Computed values

Sn4H8N2S2 [#15], (001)-plane biaxial strain: +2%
functional: r2SCAN+rVV10
directionally averaged hole effective mass (harmonic mean): 2.676 m_0
E(ε) − E(0): 0.904 meV per atom
average in-plane stress (σxx + σyy)/2 (tensile > 0): 0.431 GPa